ilmenite AgSbO3 (R-3) | DFT (r2SCAN) | cell volume (hexagonal axes, Z = 6) 415.2 Å³
Ba2HfS2Se2 (I4/mmm) | hybrid DFT (HSE06) | cell volume (14 atoms) 403.6 Å³ | volume per atom 28.83 Å³
BaB2Se4 (I422) | DFT (r2SCAN) | cell volume (14 atoms) 348.2 Å³ | volume per atom 24.87 Å³
cesium silver carbide CsAgC2 (C2/m) | PET-OMAD-S (machine-learned potential) | cell volume 235.5 Å³ | number of atoms in the cell 8
cesium sodium lithium bromide Cs2Na2LiBr5 (C2/m) | DFT (PBEsol) | cell volume 652.6 Å³ | number of formula units Z 2
Ca2IrZn6 (P-3m1) | DFT (r2SCAN) | cell volume (Z = 1) 159.5 Å³ | volume per atom 17.72 Å³
Pb5S2Br6 (C2/m) | r2SCAN+rVV10 | cell volume 807.3 Å³ | number of atoms in the cell 26
Sc2ZnIn intermetallic (P4/mmm) | HSE12s | cell volume (4 atoms) 82.75 Å³
gold chromium oxide AuCrO2 (R-3m) | DFT (r2SCAN) | cell volume (hexagonal axes) 144.0 Å³ | number of formula units Z 3
ScGaAl2O6 (R3) | DFT (PBE) | cell volume (hexagonal axes) 293.9 Å³ | number of atoms in the cell 30
chromium tin telluride Cr2SnTe5 (C2/m) | r2SCAN+rVV10 | cell volume 3544 Å³ | number of formula units Z 16
Ba2HfTiRh2P4 (C222) | hybrid DFT (HSE06) | cell volume 424.9 Å³ | number of formula units Z 2
Hf3N (P6322) | HSEsol | cell volume (Z = 2) 136.6 Å³ | volume per atom 17.08 Å³
dysprosium ruthenium silicide DyRuSi2 (Immm) | DFT (r2SCAN) | cell volume 562.6 Å³ | number of atoms in the cell 32
Li9Sc26Ru18 intermetallic (P4mm) | MS2 | cell volume (Z = 1) 986.3 Å³ | volume per atom 18.61 Å³
magnesium indium titanium nitride MgIn2TiN4 (P-6m2) | DFT (PBE) | cell volume (Z = 1) 108.7 Å³ | volume per atom 13.59 Å³
AcPt2Pb intermetallic (Pmma) | DFT (r2SCAN) | cell volume 197.2 Å³ | number of formula units Z 2
rubidium copper indium fluoride RbCuInF6 (Imma) | DFT (r2SCAN) | cell volume (36 atoms) 609.5 Å³
InAlPSb (Pmm2) | PET-OMAD-S+D3(BJ) (machine-learned potential) | cell volume 104.3 Å³ | number of formula units Z 1
Zn2Sn intermetallic (Fm-3m) | WC | cell volume (Z = 4) 254.1 Å³ | volume per atom 21.17 Å³
Sc4Nb4(TeO4)(PO4)8(SO4)3 (P1) | r2SCANh | cell volume 989.4 Å³ | number of atoms in the cell 68
CdInPSe (R3m) | r2SCAN+rVV10 | cell volume (hexagonal axes) 321.8 Å³ | number of atoms in the cell 12 | volume per atom 26.82 Å³
La3Pt3InGaSn (Pm) | DFT (r2SCAN) | cell volume (9 atoms) 208.7 Å³ | volume per atom 23.18 Å³
Nb2HfO6 (P42/mnm) | DFT (PBEsol) | cell volume (Z = 2) 214.6 Å³
rock-salt InN (Fm-3m) | optB86b-vdW | cell volume (Z = 4) 102.5 Å³
GaAlN2 (Cm) | DFT (PBEsol) | cell volume 174.6 Å³ | number of formula units Z 4
cobalt manganese sulfide CoMnS3 (P21/m) | PET-OMat-S (machine-learned potential) | cell volume (10 atoms) 155.4 Å³
Sn (Fm-3m) | DFT (PBEsol) | cell volume (4 atoms) 106.4 Å³
CdI2-type HfSe2 | r2SCAN+D4 | cell volume 77.16 Å³ | number of atoms in the cell 3
Ba2ScBiPb2O9 (Cmmm) | SevenNet-0+D3(BJ) (machine-learned potential) | cell volume 455.7 Å³ | number of atoms in the cell 30 | volume per atom 15.19 Å³
lead tin sulfide Pb4SnS5 (Immm) | MACE-MPA-0 (machine-learned potential) | cell volume (Z = 2) 535.8 Å³
TiCu2Zn intermetallic (F-43m) | DFT (r2SCAN) | cell volume 208.8 Å³ | number of formula units Z 4